DFT results

Task: estimate the AM05 result for rocksalt titanium(III) nitride [No. 225].
Answer: unit-cell volume 74.84 Å³ and number of atoms in the cell 8

Q: What does HSEsol give for BeCN2 [Pna21]?
A: The unit cell volume (Z = 4) is 95.84 Å³.

Q: What does DFT (PBEsol) give for Sn8AuCu [No. 21]?
A: The conventional cell volume is 481.8 Å³, the number of formula units Z is 2 and the volume per atom is 24.09 Å³.

Task: estimate the optB86b-vdW result for InCuAg [No. 107].
Answer: unit-cell volume 102.1 Å³ and number of atoms in the cell 6